r2SCAN meta-GGA run on LiAl(CN2)2 (space group Pbcn) finished: electron mass parallel to the a-axis = 0.45 m_e, conduction-band effective mass along b = 1.0 m_e, conduction-band effective mass along c = 3.6 m_e
r2SCAN meta-GGA run on SrLi2KH5 (space group P4/mmm, #123) finished: effective mass of conduction electrons within the a–b plane = 0.55 m_e
r2SCAN meta-GGA run on In3Tl2CsF12 (space group R-3m, #166) finished: effective mass of conduction electrons within the a–b plane = 0.72 m_e, conduction-band effective mass along c = 0.71 m_e
r2SCAN meta-GGA run on CsSbClF3 (space group I-42m, #121) finished: effective mass of conduction electrons within the a–b plane = 0.92 m_e, conduction-band effective mass along c = 31 m_e
r²SCAN+U run on K2FeP2O8 (space group P-3, #147) finished: effective mass of conduction electrons within the a–b plane = 10 m_e, conduction-band effective mass along c = 22 m_e
r2SCAN meta-GGA run on Tl2Al2O9P2 (space group P-1, #2) finished: electron effective mass at 10° from [110] = 1.1 m_e, m_e* at 18° from a = 1.5 m_e, electron effective mass at 11° from c* = 1.9 m_e
r²SCAN+rVV10 run on C12H10F3N3O (space group P-1, #2) finished: electron effective mass at 2° from [101] = 6.3 m_e, effective electron mass at 19° to the b* axis = 44 m_e
r²SCAN+rVV10 run on Cs3Ca2US6 (space group C2/m) finished: electron effective mass at 15° from [10−1] = 3.7 m_e, conduction-band effective mass along b = 8.5 m_e, electron effective mass at 6° from [101] = 12 m_e
r²SCAN+rVV10 run on Sr2SiSe4 (space group Ama2, #40) finished: conduction-band effective mass along c = 0.42 m_e, electron mass parallel to the a-axis = 0.56 m_e, conduction-band effective mass along b = 0.75 m_e
r2SCAN meta-GGA run on Mg(IO3)2 (space group P21) finished: effective mass m_n* for electrons 9° away from the c axis = 1.3 m_e, conduction-band effective mass along b = 1.4 m_e, CB effective mass m_e* at 9° from the a* direction = 3.4 m_e
r²SCAN+rVV10 run on Pb4BaS5 (space group Immm, #71) finished: electron mass parallel to the a-axis = 0.27 m_e, conduction-band effective mass along b = 0.45 m_e, conduction-band effective mass along c = 2.9 m_e
r2SCAN meta-GGA run on IrAc2K2O7 (space group R-3c, #167) finished: effective mass of conduction electrons within the a–b plane = 3.1 m_e
r2SCAN meta-GGA run on IrLiCsF6 (space group P312, #149) finished: conduction-band effective mass along c = 29 m_e
r²SCAN+rVV10 run on Bi2Sr3Te2S4 (space group R-3m, #166) finished: effective mass of conduction electrons within the a–b plane = 0.18 m_e, conduction-band effective mass along c = 3.1 m_e
r²SCAN+U run on Ba2NiB2O6 (space group C2/m, #12) finished: CB effective mass m_e* at 12° from the a* direction = 2.8 m_e, effective mass m_n* for electrons 12° away from the c axis = 5.9 m_e, conduction-band effective mass along b = 6.4 m_e
r²SCAN+rVV10 run on C8H9CuN5O3S (space group P-1, #2) finished: electron effective mass at 2° from [1−10] = 9.2 m_e
r²SCAN+rVV10 run on NpSc2Rb2Te6 (space group C2/m, #12) finished: electron mass parallel to the a-axis = 2.3 m_e, conduction-band effective mass along b = 2.9 m_e
r2SCAN meta-GGA run on CuSe2O5 (space group P21/c) finished: conduction-band effective mass along b = 13 m_e
r2SCAN meta-GGA run on Y2S3 (yttrium sesquisulfide) (space group P21/m, #11) finished: conduction-band effective mass along b = 0.44 m_e, electron effective mass at 3° from c* = 0.97 m_e, m_e* at 3° from a = 2.2 m_e
r²SCAN+rVV10 run on AgRb2AsS4 (space group P-1, #2) finished: effective mass of electrons at an angle of 6° to the crystallographic b axis = 0.41 m_e, m_e* at 19° from a = 0.79 m_e, electron effective mass at 6° from c* = 1.2 m_e
r²SCAN+rVV10 run on ordered Hf0.5Zr0.5S2 (space group C2/m, #12) finished: conduction-band effective mass along b = 0.40 m_e, effective mass m_n* for electrons 6° away from the c axis = 0.47 m_e, CB effective mass m_e* at 6° from the a* direction = 0.85 m_e
r²SCAN+rVV10 run on ZrHg3S2Cl6 (space group P-3m1, #164) finished: effective mass of conduction electrons within the a–b plane = 1.0 m_e, conduction-band effective mass along c = 1.7 m_e
r2SCAN meta-GGA run on AgNa4F5 (space group Immm, #71) finished: conduction-band effective mass along b = 0.59 m_e, electron mass parallel to the a-axis = 0.66 m_e, conduction-band effective mass along c = 1.1 m_e
r²SCAN+U+rVV10 run on MnBiKCl6 (space group P-31c, #163) finished: effective mass of conduction electrons within the a–b plane = 1.2 m_e, conduction-band effective mass along c = 5.4 m_e